Calculated properties

When ReNa2Cl6 (space group R-3, No. 148) is calculated with r²SCAN+rVV10, the rigidity modulus is 9.5 GPa, the tensile modulus is 23.8 GPa, the Poisson's ratio is 0.25, the mass per unit volume is 3.42 g/cm^3, the bulk modulus is 14.9 GPa and the elastic anisotropy (universal index) is 0.87.